{"compound": "InGaSe3", "space_group": "R3m", "method": "PBE+D4", "cell volume (hexagonal axes, 15 atoms) [Å³]": 379.3}
{"compound": "Ca3CrN3", "space_group": "Cmcm", "method": "r²SCAN", "cell volume (Z = 4) [Å³]": 431.8}
{"compound": "Pt2Ge3Se5", "space_group": "R-3m", "method": "PET-MAD-S 1.6 (machine-learned potential)", "cell volume (hexagonal axes) [Å³]": 597.3, "number of atoms in the cell": 30}
{"compound": "Cd3Zn2Al", "space_group": "Cmmm", "method": "HSE03", "cell volume (12 atoms) [Å³]": 238.0, "volume per atom [Å³]": 19.83}
{"compound": "Heusler Ru2VSi", "method": "MACE-MPA-0 (a learned potential that was trained on PBE), at its own relaxed structure and not DFT's", "cell volume [Å³]": 207.2, "number of atoms in the cell": 16}
{"compound": "Zr15WN16", "space_group": "P-3m1", "method": "r²SCAN", "cell volume (Z = 1) [Å³]": 382.4, "volume per atom [Å³]": 11.95}
{"compound": "CH8N4O4Se", "space_group": "P-1", "method": "r²SCAN+D3(BJ)", "cell volume (Z = 2) [Å³]": 322.3}
{"compound": "NbRuCu", "space_group": "I4mm", "method": "r²SCAN+D3(BJ)-ATM", "cell volume [Å³]": 86.62, "number of formula units Z": 2}